Simulation summary

crystal & symmetry & case & method & remark & result & lab value \\
\hline
orthorhombic Co$_{2}$Si (101) grown on hexagonal BN (0001) & - & - & r²SCAN+rVV10 & - & minimum atom–atom distance between film and substrate 2.07 angstrom; interface dipole 1.29 eV & - \\
InGaTe3 & Cc & - & hybrid DFT (HSE06) & - & theoretical direct band gap 1.43 eV; theoretical band-gap energy (incl. SOC) 1.17 eV; theoretical lowest direct energy gap with spin–orbit effects 1.22 eV & - \\
Pb$_{2}$SF$_{2}$ & I4/mmm & - & hybrid DFT (HSE06) & - & theoretical electronic band gap 1.66 eV & - \\
TaNiRuB$_{2}$ & Imm2 & - & DFT (r2SCAN) & - & volume 10.3 Å3/atom & - \\
CaBiSe$_{2}$F & P4/nmm & at 300 K & r²SCAN+rVV10 & - & κ$_{ph}$ 2.5 W/m-K; isotopically pure κ$_{ph}$ 2.6 W/m-K; lattice thermal conductivity κ$_{L}$ for 100 nm grains 2.1 W/m-K; phonon thermal diffusivity D$_{ph}$ 1.5 mm²/s; C$_{V}$ 1.67 MJ/(m³ K); heat-capacity-weighted phonon–phonon linewidth in per cent of frequency 3.5 & - \\
fcc Al (110) deposited on cubic KZnF$_{3}$ (110), coincidence cell 2 & - & - & r²SCAN+rVV10 with HSE06 band edges & this method failed a lab check: a barrier's change between two metals on one substrate & n-SBH 2.21 eV; p-SBH 4.17 eV & - \\
C$_{8}$H$_{8}$Ag$_{2}$N$_{6}$O$_{11}$Zn & P$\bar{1}$ & - & r²SCAN+rVV10 & - & number of 2p electrons per oxygen atom in filled states 4.8; occupied O 2p band centre relative to the VBM -4.49 eV; number of 2p electrons per nitrogen atom in filled states 3.2; occupied N 2p band centre relative to the VBM -4.97 eV; number of 1s electrons per hydrogen atom in filled states 0.4; occupied H 1s band centre relative to the VBM -8.40 eV & - \\
Li$_{4}$PdSbO$_{6}$ & C2 & - & DFT (r2SCAN) & - & volume 9.6 Å3/atom & - \\
RhCu$_{5}$Au$_{4}$ & P4/mmm & - & DFT (r2SCAN) & - & d(log moment)/d(log volume) 2.86; K 165 GPa & - \\
KNa3Cu2P2 & Pm & - & DFT (r2SCAN) & - & number of 3p electrons per potassium atom in filled states 6.0; occupied K 3p band centre relative to the VBM -14.37 eV; number of 3d electrons per copper atom in filled states 9.8; occupied Cu 3d band centre relative to the VBM -2.38 eV; number of 3p electrons per phosphorus atom in filled states 4.6; occupied P 3p band centre relative to the VBM -1.94 eV & - \\
α-ZrSi & Pnma & - & G₀W₀@r²SCAN & - & τ$_{e}$ at 2 eV (G₀W₀) 10.6 fs; electron IMFP at 2 eV (G0W0) 5.2 nm; electron IMFP at 5 eV (G0W0) 0.8 nm; G0W0 hole lifetime at 2 eV 10.0 fs; G0W0 hole inelastic mean free path at 2 eV 2.8 nm & - \\
Mn$_{2}$VO$_{4}$ & Cm & - & r²SCAN+U & - & m$_{e}$* at 18° from the ab-plane normal 1.0 m_e; electron effective mass along [010] 5.4 m_e; electron effective mass at 18° from the a axis 8.9 m_e & - \\
RbAu & Fm$\bar{3}$m & temperature: 300, bands: hse06, carriers: holes, doping: 19 & AMSET without the carriers' screening of phonons (r²SCAN's bands fitted to HSE06's, with spin-orbit coupling) & - & relative contribution of polar optical phonons to hole scattering in the pure crystal at room temperature 72 %; inverse hole lifetime due to polar phonons in the impurity-free crystal at room temperature 312.7 per ps; AMSET-predicted Seebeck coefficient α at n$_{h}$ = 10¹⁹ cm⁻³ and T = 300 K 449 μV/K & - \\
Sr$_{6}$ZrO$_{8}$ & Fm$\bar{3}$m & point defect N$_{\mathrm{O}}$, site 24e at 0.21 0 0 & hybrid DFT (HSE06) & further charges may be stable & (+3/+1) charge transition level above the VBM 1.38 eV; (+3/+1) charge transition level below the CBM 3.92 eV; (+1/0) charge transition level above the VBM 1.51 eV; (+1/0) charge transition level below the CBM 3.79 eV; (0/−1) charge transition level above the VBM 2.44 eV; (0/−1) charge transition level below the CBM 2.86 eV & - \\
Gd3AmZr4O14 & R-3m & - & DFT (r2SCAN) & - & effective valence band density of states (300 K) 9.4e+20 per cm³; energy offset ΔE to the next same-spin valence band 0.12 eV; absolute energy difference between the majority- and minority-spin VBMs 1.82 eV & - \\
RuCuAl$_{2}$ & P4/mmm & - & PET-OMat-S (machine-learned potential) & - & volume 13.4 Å3/atom & - \\
Hf$_{2}$(CN$_{2}$)N$_{2}$ & P$\bar{3}$m1 & point defect H$_{\mathrm{i}}$, in the growth that favours it most & r²SCAN with HSE06 band edges & - & energy of defect formation with the Fermi level at the gap centre 1.33 eV & - \\
LaAuZnGa$_{2}$ & I$\bar{4}$m2 & on the lattice of LaCuZnGa2 & optB88-vdW & - & density of states N(E) averaged over approximately E$_{F}$ ± 0.2 eV 0.359 states/eV per atom & - \\
ordered CuGaSe$_{0.5}$S$_{1.5}$ & C2 & - & DFT (r2SCAN) & signs depend on the cell's orientation & Pockels tensor component r$_{43}$ (electronic part) -1.41 pm/V; Pockels tensor component r$_{32}$ (electronic part) -1.39 pm/V; Pockels tensor component r$_{63}$ (electronic part) -1.03 pm/V; Pockels tensor component r$_{52}$ (electronic part) -1.02 pm/V; Pockels tensor component r$_{41}$ (electronic part) -1.02 pm/V; Pockels tensor component r$_{12}$ (electronic part) 0.62 pm/V & - \\
BaMgAuGe$_{2}$ & F222 & - & DFT (PBEsol) & doubtful: it relaxed to a cell whose proportions differ from the given one's by over 8% & theoretical electronic band gap 0.00 eV & - \\
TiVO4 & Pm & - & r²SCAN+U & - & elastic tensor component C$_{46}$ -1.5 GPa & - \\
C$_{22}$H$_{30}$N$_{2}$O$_{12}$ & P$\bar{1}$ & - & r²SCAN+rVV10 & - & main component V$_{zz}$ of the EFG tensor at N -4.00 ×10²¹ V/m²; η$_{Q}$(N) 0.08; magnitude of the N quadrupole coupling constant 1.98 MHz; highest-frequency N NQR line 1.52 MHz & - \\
ordered Li$_{2}$BaGe$_{0.8}$Si$_{0.2}$O$_{4}$ & I$\bar{4}$ & - & DFT (r2SCAN) & - & theoretical density 4.50 g cm⁻³; energy above the lowest-energy combination of other phases 35 meV per atom; cohesive energy 5.03 eV atom⁻¹ & - \\
TiW2O7 & Pnna & - & r²SCAN+U+rVV10 & the magnetic order is undecided & magnetic moment per atom 0.20 μB per atom & - \\
bunsenite (NiO) & - & - & revPBE+D3 & D3 may have made this false & ε$_{s}$ 25.7 & static permittivity 11.9 (bulk) \\
CaIrRuSi$_{2}$ & I$\bar{4}$m2 & - & PET-OMAD-S (machine-learned potential) & - & lowest optical-branch frequency at the BZ center (negative for an imaginary mode) 159.8 cm-1 & - \\
AgSbTeO$_{6}$ & P$\bar{3}$1c & - & DFT (r2SCAN) & - & gravimetric heat capacity at constant volume (298 K) 0.368 J/g·K & - \\
AgZn$_{2}$GaTe$_{4}$ & I$\bar{4}$2m & - & r²SCAN+rVV10 & - & mean Ag on-site force constant 60 N/m; mean Zn on-site force constant 82 N/m; mean Ga on-site force constant 130 N/m; mean Te on-site force constant 124 N/m & - \\
Mg$_{4}$SnSb & P4/mmm & - & DFT (r2SCAN) & - & interband contribution to ε$_{2}$ at 3 eV 27; interband contribution to ε$_{2}$ at 5 eV 5.2 & - \\
MnSn5Se6 & C2/m & (001) surface, ending in half a plane of Sn over Se & r²SCAN+rVV10 & - & surface formation energy 0.38 J m⁻² & - \\
TbPdZn & P$\bar{6}$2m & - & DFT (r2SCAN) & - & PDOS(E$_{F}$) of terbium 5d orbitals per eV per atom of Tb 1.11; PDOS(E$_{F}$) of palladium 4d orbitals per eV per atom of Pd 0.16; PDOS(E$_{F}$) of zinc 3d orbitals per eV per atom of Zn 0.008 & - \\
Ca$_{5}$Ge$_{4}$ & C2/m & - & DFT (r2SCAN) & - & shear modulus 33.1 GPa; modulus of elasticity in tension 79.9 GPa; lateral contraction ratio ν 0.21; theoretical density 3.53 g cm⁻³; K 44.4 GPa; elastic anisotropy (universal index) 0.76 & - \\